Within DFT-HSE06, Na2MgSn2S6 [C2/m] is found to have a volume of the conventional unit cell (Z = 2) of 489.3 Å³ and a volume per atom of 22.24 Å³. KMnPuSe3 [Cmcm] was studied in r2SCAN+rVV10, where its conventional cell volume equals 678.5 Å³, its number of formula units Z equals 4 and its volume per atom equals 28.27 Å³.